Computed values

Ta4AlGe (I422)
functional: DFT-r2SCAN
NN Al–Ge separation: 2.56 Å
NN Ta–Al separation: 2.69 Å

V6O11F (C2)
functional: r2SCAN+U
fractional change in magnetic moment per fractional change in volume: 0.62
hydrostatic bulk modulus: 232 GPa

La2Ni3PdSb4 (P-4m2)
functional: DFT-r2SCAN
Fermi-level density of states: 0.39 per eV per atom

fluorite-type SiO2
functional: PBEsol+D3
formation energy from the elements: -1.86 eV/atom
measured: SiO2 (phase not stated): formation enthalpy -911 kJ/mol (298 K, crystalline)

ZnS (P6_3mc), absolute temperature 600 K
functional: DFT-r2SCAN
median mean free path of heat carriers: 86 nm
median group velocity of heat-carrying phonons: 2.4 km s⁻¹
κ-weighted median phonon relaxation time: 42 ps

NiCu2Sn4 (C2/m)
functional: DFT-r2SCAN
PDOS(EF) of nickel 3d orbitals per eV per atom of Ni: 0.38
PDOS(EF) of copper 3d orbitals per eV per atom of Cu: 0.093
PDOS(EF) of tin 5s orbitals per eV per atom of Sn: 0.092
PDOS(EF) of tin 5p orbitals per eV per atom of Sn: 0.29

Nb2Rh3Pt (Cmmm)
functional: DFT-r2SCAN
PDOS(EF) of niobium 4d orbitals per eV per atom of Nb: 1.15
PDOS(EF) of rhodium 4d orbitals per eV per atom of Rh: 0.55
PDOS(EF) of platinum 5d orbitals per eV per atom of Pt: 0.28

TaNbSi3C5 (P3m1), under uniaxial strain of +1% in the [1-100] direction
functional: BEEF-vdW
near-Fermi-level density of states (DOS, window half-width ≈ 0.2 eV): 0.350 states/eV per atom
energy difference ΔE with respect to the unstrained lattice: 1.231 meV atom⁻¹
axial stress under uniaxial loading (tensile positive): 3.416 GPa

C15H14Br2N2O3 (P-1)
functional: r2SCAN+rVV10
average volume per atom: 10.6 Å³/atom

SrGa2PaI8 (P2/m)
functional: r2SCAN+rVV10
site-projected magnetic moment of Pa: 1.04 Bohr magnetons

La8CuSi2 (C2/m)
functional: DFT-r2SCAN
bulk elastic modulus: 37 GPa

ordered Mg0.5Cd0.5SiAs2 (I-4)
functional: DFT-r2SCAN
remark: signs depend on the cell's orientation
e14 coefficient: 0.11 C/m2
e15 coefficient: 0.03 C/m2
e31 coefficient: 0.06 C/m2
e36 coefficient: 0.04 C/m2

AgBi(SO4)2 (R-3), electron transport
functional: HSE06 + SOC
Seebeck coefficient α for a doping density of 1e+18/cm³ at 900 K: -735 μV/K
Seebeck coefficient α for a doping density of 1e+19/cm³ at 900 K: -536 μV/K
Seebeck coefficient α for a doping density of 1e+20/cm³ at 900 K: -339 μV/K
Seebeck coefficient α for a doping density of 1e+21/cm³ at 900 K: -144 μV/K

Y8CTe4S3 (R-3m)
functional: DFT-r2SCAN
reflectance at a wavelength of 450 nm: 25 %
reflectance at a wavelength of 550 nm: 34 %
reflectance at a wavelength of 633 nm: 37 %
reflectance at a wavelength of 650 nm: 37 %

Sc2WO6 (P4_2/mnm), Zr_{Sc}
functional: r2SCAN with HSE06 band edges
remark: further charges may be stable
E_ZPL (hole capture, initial charge 0): 3.17 eV
Franck–Condon shift for hole capture at charge 0: 0.87 eV
avg. phonon energy (h⁺ capture at q = 0): 88 meV
Huang–Rhys factor (lower bound) for hole capture in the 0 charge state: 9.9
classical hole capture barrier (q = 0): 1.52 eV
peak photon energy emitted if hole capture by the 0 charge state is radiative: 2.30 eV

Pd5Ag (C2/m), +2% biaxial strain in the (001) plane
functional: DFT (LDA)
average volume per atom: 14.7 Å³/atom